First-principles data

HZO glass (Hf:Zr = 55:45) | r2SCAN+rVV10 (remark: a learned potential made the glass; this method failed its lab check; its conductivities tend to be low) | Allen–Feldman thermal conductivity κ_AF at T = 100 K: 0.421 W m-1 K-1 | Allen–Feldman thermal conductivity κ_AF at T = 150 K: 0.593 W m-1 K-1 | Allen–Feldman thermal conductivity κ_AF at T = 200 K: 0.722 W m-1 K-1 | Allen–Feldman thermal conductivity κ_AF at T = 250 K: 0.815 W m-1 K-1 | Allen–Feldman thermal conductivity κ_AF at T = 400 K: 0.961 W m-1 K-1 | Allen–Feldman thermal conductivity κ_AF at T = 500 K: 1.01 W m-1 K-1